| Crystal | Symmetry | System | Method | Remark | Result |
|---|---|---|---|---|---|
| BaAuGa | P$\bar{6}$m2, hexagonal | - | r²SCAN | - | imaginary part of the interband dielectric function at 0.5 eV 32; imaginary part of the interband dielectric function at 0.75 eV 40; imaginary part of the interband dielectric function at 1 eV 30; imaginary part of the interband dielectric function at 1.25 eV 27; imaginary part of the interband dielectric function at 1.5 eV 23; imaginary part of the interband dielectric function at 2 eV 11 |
| La$_{6}$BiSb$_{3}$As$_{2}$ | C2/m, monoclinic | - | r2SCAN+rVV10 | - | avg. Bader charge (La) 1.62 e; avg. Bader charge (Bi) -1.50 e; avg. Bader charge (Sb) -1.59 e; avg. Bader charge (As) -1.71 e |
| LiSrSbS$_{3}$ | P2$_{1}$/c, monoclinic | - | r²SCAN | - | modulus of the strontium nuclear quadrupole coupling e²Qq/h 23.8 MHz; position of the highest-frequency peak in the strontium NQR spectrum 3.85 MHz; principal component of the electric field gradient at the antimony site -23.8 ×10²¹ V/m²; (V$_{xx}$ − V$_{yy}$)/V$_{zz}$ at the Sb site 0.34; modulus of the antimony nuclear quadrupole coupling e²Qq/h 312 MHz; position of the highest-frequency peak in the antimony NQR spectrum 91.6 MHz |
| SrAgGa2Sn | Imm2 | - | r²SCAN | - | principal component of the electric field gradient at the strontium site 1.73 ×10²¹ V/m²; (V$_{xx}$ − V$_{yy}$)/V$_{zz}$ at the Sr site 0.29; modulus of the strontium nuclear quadrupole coupling e²Qq/h 12.8 MHz; position of the highest-frequency peak in the strontium NQR spectrum 2.11 MHz; principal component of the electric field gradient at the silver site -5.43 ×10²¹ V/m²; (V$_{xx}$ − V$_{yy}$)/V$_{zz}$ at the Ag site 0.01 |
| Na$_{3}$Tm$_{2}$ScTe$_{6}$ | C2/m, monoclinic | - | r2SCAN+rVV10 | 4f levels left out | energy above the hull (EAH) 3 meV/atom; mass per unit volume 5.68 g/cm³; formation energy per atom including spin-orbit coupling -1.483 eV per atom |
| Ge$_{2}$As$_{2}$Te$_{5}$(0001)/GaAs(111)B stack | - | - | r2SCAN+rVV10 | - | interface separation energy 0.475 J/m2; minimum distance across the interface d$_{min}$ 2.65 Å; interfacial dipole energy -0.624 eV |
| Ba$_{2}$SiO$_{4}$ (barium orthosilicate) | Pnma, orthorhombic | - | r²SCAN | - | principal component of the electric field gradient at the silicon site -1.05 ×10²¹ V/m²; (V$_{xx}$ − V$_{yy}$)/V$_{zz}$ at the Si site 0.84 |
| BaSr$_{2}$Al$_{5}$ | P6$_{3}$/mmc, hexagonal | - | r²SCAN | - | compression modulus 41 GPa |
| MnFe7 | Fm-3m | - | HSE06 | - | compression modulus 137 GPa |
| TaIr | Pmma | (102) surface | r²SCAN | - | work function φ 4.51 eV |
| NiAg$_{3}$Cu$_{2}$Al$_{8}$ | Pm, monoclinic | - | EAM (force field) | doubtful: it relaxed to a cell whose proportions differ from the given one's by over 8% | cell volume per atom 15.7 A^3/atom |
| Ge/Si0.5Ge0.5 on Si0.09375Ge0.90625(001) | - | - | HSE06 with spin–orbit coupling | - | ΔE$_{c}$ (Si$_{0.5}$Ge$_{0.5}$ relative to Ge) -0.322 eV; ΔE$_{v}$ (Ge relative to Si$_{0.5}$Ge$_{0.5}$) 0.338 eV; theoretical band gap of Ge 0.712 eV; theoretical band gap of Si$_{0.5}$Ge$_{0.5}$ 0.727 eV |
| Zn$_{0.25}$Mg$_{0.75}$S$_{0.1875}$Se$_{0.8125}$/InP, strained to InP (110) | - | - | HSE06 with spin–orbit coupling | this method failed a lab check: barrier for electrons | ΔE$_{c}$ (InP relative to Zn$_{0.25}$Mg$_{0.75}$S$_{0.1875}$Se$_{0.8125}$) -0.552 eV |
| BiFeSe | Pbca | - | r²SCAN | - | fractional change in magnetic moment per fractional change in volume 0.72; hydrostatic bulk modulus 58.7 GPa |
| CaAu$_{2}$SnSe$_{4}$ | I222, orthorhombic | - | r2SCAN+rVV10 shifted to the HSE06 gap | - | theoretical absorption threshold measured from the band-gap energy 0.79 eV; direct optical absorption onset E$_{onset}$ at 10 μm⁻¹ 2.79 eV; α$_{dir}$(589 nm) 0.11 per μm; theoretical maximum power conversion efficiency of a 0.5 μm thick solar cell from direct absorption 9.7 % |
| TaIrSi | F$\bar{4}$3m, cubic | -4.5% uniaxial strain along [111] | PBEsol | - | frequency of the lowest Γ-point optical mode (negative values denote imaginary frequencies) 201.8 1/cm |